* rhombohedral YPd₄GaAl₂ (R-3m, No. 166): DFT-r2SCAN mean Bader charge (Y) 1.80 e, mean Bader charge (Pd) -1.42 e, mean Bader charge (Ga) 0.60 e, mean Bader charge (Al) 1.64 e
* tetragonal Mg₃Si₂ (P4₃2₁2, No. 96), (100) surface plane, film thickness 7.8 Å: DFT-r2SCAN surface energy 0.71 J/m²
* monoclinic K₂TiHF₇ (P2₁/m, No. 11), holes in the valence band: r2SCAN + SOC (remark: The holes are so heavy that they may hop rather than move in bands, which the calculation assumes) Seebeck coefficient at 300 K (doping 1e+18 per cm³) 858 μV/K, Seebeck coefficient at 300 K (doping 1e+19 per cm³) 660 μV/K, Seebeck coefficient at 300 K (doping 1e+20 per cm³) 461 μV/K, Seebeck coefficient at 300 K (doping 1e+21 per cm³) 261 μV/K
* CoAu8 (I4/mmm), (100) surface, 13.0 Å film: DFT-PBEsol (remark: not the ground state) largest spin moment on one atom 1.864 μB
* monoclinic Sr₁₆UTa₆TcO₂₄N₈ (P2, No. 3): DFT-r2SCAN formation energy -2.68 eV per atom
* monoclinic MnV₃(PO₄)₄ (Pm, No. 6): PBEsol+U electronic permittivity 5.73, refractive index 2.39, birefringence 0.323, reflectance below the gap 0.169, electronic polarisability 40.7 Å³ per formula unit, highest polar longitudinal frequency 1218 cm-1
* rhombohedral SrRu₂O₈ (R-3, No. 148): DFT-r2SCAN elastic constant (C11) 53.3 GPa, elastic constant (C12) 11.3 GPa, elastic constant (C13) 2.8 GPa, elastic constant (C33) 79.2 GPa, elastic constant (C44) 5.7 GPa, elastic constant (C14) 3.1 GPa
* orthorhombic Y₂MnGe₄O₁₂ (Cmme, No. 67): r2SCAN+U nearest neighbours (Ge–O) 1.72 Å, nearest neighbours (Mn–O) 2.13 Å, nearest neighbours (Y–O) 2.20 Å
* Fr2MoOCl5 (I4mm), (100) surface, 10.9 Å film: r2SCAN+D3(BJ)-ATM largest spin moment on one atom 0.466 μB
* cubic Sc₂AgIn (Fm-3m, No. 225): DFT-r2SCAN (remark: metallic, and in good metals electrons carry most of the heat) bulk over shear modulus 2.04, longitudinal sound speed 4.70 km/s, transverse sound speed 2.56 km/s, mean sound speed 2.86 km/s, Debye temperature 307 K, minimum lattice thermal conductivity 0.71 W/(m K)
* tetragonal YCu₂Zn₂ (I4/mmm, No. 139): DFT-r2SCAN nearest neighbours (Cu–Zn) 2.42 Å, nearest neighbours (Y–Cu) 3.04 Å
* monoclinic Sb₃O₆TeCl (Cm, No. 8): r2SCAN+rVV10 energy above hull 78 meV/atom, cohesive energy 3.97 eV/atom, density 4.21 g/cm³, formation energy with spin-orbit coupling -1.291 eV/atom